DFT results

## RbCrSe2 (rubidium chromium selenide) in R3m, rhombohedral
DFT-PBEsol results
conventional cell volume (hexagonal axes, 12 atoms): 286.3 Å³

## In2GaPSb2 in Imm2, orthorhombic
DFT-PBE results
cell volume V: 367.8 Å³
number of atoms in the cell: 12

## HgZnSeTe in P3m1, trigonal
Stillinger-Weber (force field) results
conventional cell volume: 112.9 Å³
number of formula units Z: 1

## Zr4PtZn in C2/m
DFT (LDA) results
unit cell volume: 228.0 Å³
number of formula units Z: 2
volume per atom: 19.00 Å³

## LiBiPb2O6 in P4/mmm
DFT (r2SCAN) results
conventional cell volume (10 atoms): 147.4 Å³

## ZnGePAs in P3m1, trigonal
MACE-MPA-0 (machine-learned potential) results
conventional cell volume: 87.94 Å³
number of atoms in the cell: 4
volume per atom: 21.99 Å³

## CuRhAl intermetallic in Pmmm, orthorhombic
SevenNet-0 (machine-learned potential) results
conventional cell volume: 48.34 Å³
number of formula units Z: 1
volume per atom: 16.11 Å³

## Yb2ScInO (ytterbium scandium indium oxide) in P4/mmm, tetragonal
MACE-MPA-0 (machine-learned potential) results
unit cell volume (Z = 1): 105.4 Å³
volume per atom: 21.07 Å³

## Pd2Al in Cmmm
DFT (r2SCAN) results
conventional cell volume (Z = 4): 173.0 Å³
volume per atom: 14.42 Å³

## Cu2HgF4 (copper mercury fluoride) in C2/c, monoclinic
DFT (r2SCAN) results
cell volume: 425.6 Å³
number of formula units Z: 4

## NaLiO (sodium lithium oxide) in Pnma, orthorhombic
DFT (r2SCAN) results
unit cell volume: 144.7 Å³
number of atoms in the cell: 12

## GaSH in P-6m2, hexagonal
rSCAN results
unit cell volume (Z = 1): 35.71 Å³

## ZnIn2(P2S6)2 in P2/c
r²SCAN+rVV10 results
volume of the conventional unit cell: 827.6 Å³
number of atoms in the cell: 38

## CdGa4Bi4S (cadmium gallium bismuth sulfide) in R3m, rhombohedral
DFT-PBEsol results
cell volume V (hexagonal axes, 30 atoms): 910.4 Å³

## GaAlAs2 in Pmc21
MS1 results
unit cell volume: 184.7 Å³
number of formula units Z: 2
volume per atom: 23.09 Å³

## MgRuGa intermetallic in Amm2, orthorhombic
PET-MAD-S 1.6 (machine-learned potential) results
cell volume: 176.9 Å³
number of atoms in the cell: 12